{"formula": "monoclinic GeSi4", "sg": "C2/m, no. 12", "xc": "PBEsol", "unit cell volume [Å³]": 410.5, "number of formula units Z": 4, "volume per atom [Å³]": 20.52}
{"formula": "rhombohedral Na2RuOsO6", "sg": "R-3, no. 148", "xc": "r²SCAN", "unit cell volume (hexagonal axes) [Å³]": 324.6, "number of formula units Z": 3, "volume per atom [Å³]": 10.82}
{"formula": "tetragonal CaPt2Al", "sg": "P4/mmm, no. 123", "xc": "r²SCAN", "unit cell volume [Å³]": 68.16, "number of formula units Z": 1}
{"formula": "hexagonal MnNiAs", "sg": "P6_3/mmc, no. 194", "xc": "r²SCAN", "unit cell volume [Å³]": 86.58, "number of formula units Z": 2}
{"formula": "rhombohedral NaMgHSe", "sg": "R-3m, no. 166", "xc": "r²SCAN", "unit cell volume (hexagonal axes) [Å³]": 495.8, "number of atoms in the cell": 24}
{"formula": "rhombohedral Sc2Ru3Ir", "sg": "R-3m, no. 166", "xc": "r²SCAN", "unit cell volume (hexagonal axes) [Å³]": 292.5, "number of atoms in the cell": 18}
{"formula": "hexagonal Ti4Co3", "sg": "P6_3/m, no. 176", "xc": "PBEsol", "unit cell volume [Å³]": 186.2, "number of atoms in the cell": 14, "volume per atom [Å³]": 13.30}
{"formula": "trigonal Hf3IrPtCuInSnSb", "sg": "P3m1, no. 156", "xc": "r²SCAN", "unit cell volume (9 atoms) [Å³]": 185.5}
{"formula": "trigonal Nb3CrAl2Ge2", "sg": "P3m1, no. 156", "xc": "PET-OMat-S (machine-learned potential)", "remark": "not the ground state", "unit cell volume [Å³]": 132.6, "number of atoms in the cell": 8}
{"formula": "Ag2MgC2O6", "sg": "R-3", "xc": "PBEsol", "unit cell volume (hexagonal axes) [Å³]": 359.8, "number of formula units Z": 3}
{"formula": "rhombohedral Mn3Co4Zn", "sg": "R-3m, no. 166", "xc": "MACE-MPA-0 (machine-learned potential)", "unit cell volume (hexagonal axes, Z = 3) [Å³]": 283.7}
{"formula": "tetragonal BaAg2Se2", "sg": "I4/mmm, no. 139", "xc": "PBEsol", "unit cell volume [Å³]": 237.6, "number of formula units Z": 2, "volume per atom [Å³]": 23.76}
{"formula": "tetragonal HfO2", "xc": "PET-OMAD-S (machine-learned potential)", "unit cell volume (Z = 2) [Å³]": 65.19}
{"formula": "orthorhombic VWOs", "sg": "Pnma, no. 62", "xc": "r²SCAN", "unit cell volume (12 atoms) [Å³]": 173.3}
{"formula": "trigonal Bi2In2Te5", "sg": "P-3m1, no. 164", "xc": "HSEsol", "unit cell volume [Å³]": 283.1, "number of formula units Z": 1, "volume per atom [Å³]": 31.45}
{"formula": "KNa2AlH6", "sg": "R3", "xc": "r²SCAN", "unit cell volume (hexagonal axes, 30 atoms) [Å³]": 366.3}
{"formula": "NbRuSi", "sg": "P-62m", "xc": "r²SCAN", "unit cell volume (9 atoms) [Å³]": 132.3}
{"formula": "monoclinic Ni5Sn", "sg": "C2/m, no. 12", "xc": "HSE06", "unit cell volume (12 atoms) [Å³]": 142.1, "volume per atom [Å³]": 11.84}
{"formula": "zinc-blende InP", "sg": "F-43m", "xc": "HSEsol", "unit cell volume [Å³]": 200.4, "number of formula units Z": 4, "volume per atom [Å³]": 25.05}
{"formula": "cubic InB3N4", "sg": "P-43m, no. 215", "xc": "PBEsol", "unit cell volume (Z = 1) [Å³]": 63.72, "volume per atom [Å³]": 7.965}
{"formula": "rhombohedral BaHgO2", "sg": "R-3m, no. 166", "xc": "PBE", "unit cell volume (hexagonal axes, Z = 3) [Å³]": 300.4, "volume per atom [Å³]": 25.03}
{"formula": "tetragonal TiCo5Al4", "sg": "P4/mmm, no. 123", "xc": "PBEsol", "unit cell volume (10 atoms) [Å³]": 115.6}
{"formula": "orthorhombic BaCuSi2O6", "sg": "Cmcm, no. 63", "xc": "r²SCAN", "unit cell volume (Z = 4) [Å³]": 595.2}
{"formula": "hexagonal Al5Si", "sg": "P-62m, no. 189", "xc": "PBEsol", "unit cell volume [Å³]": 95.15, "number of atoms in the cell": 6, "volume per atom [Å³]": 15.86}
{"formula": "rhombohedral HfNb2MoO6", "sg": "R3, no. 146", "xc": "r²SCAN", "unit cell volume (hexagonal axes, Z = 3) [Å³]": 356.5, "volume per atom [Å³]": 11.88}
{"formula": "tetragonal Hf2Pt2GaBi", "sg": "I-42d, no. 122", "xc": "PBEsol", "unit cell volume [Å³]": 497.1, "number of formula units Z": 4}
{"formula": "Ta2W4C5N", "sg": "Cm", "xc": "PBEsol", "unit cell volume (Z = 2) [Å³]": 253.0, "volume per atom [Å³]": 10.54}
{"formula": "Cs3Sr2Br5Cl2", "sg": "I4/mmm", "xc": "r2SCAN+rVV10", "unit cell volume (24 atoms) [Å³]": 999.8}
{"formula": "monoclinic LiVF6", "sg": "P2_1, no. 4", "xc": "r2SCAN+U+rVV10", "unit cell volume [Å³]": 195.8, "number of atoms in the cell": 16, "volume per atom [Å³]": 12.24}
{"formula": "orthorhombic HfNiSi2", "sg": "Pmm2, no. 25", "xc": "PBEsol", "unit cell volume (Z = 4) [Å³]": 231.6}
{"formula": "tetragonal Mg2SSe", "sg": "P-4m2, no. 115", "xc": "PET-OMat-S (machine-learned potential)", "unit cell volume [Å³]": 99.90, "number of formula units Z": 1, "volume per atom [Å³]": 24.97}
{"formula": "cubic HfPd2In", "sg": "Fm-3m, no. 225", "xc": "rVV10", "unit cell volume [Å³]": 292.2, "number of formula units Z": 4, "volume per atom [Å³]": 18.26}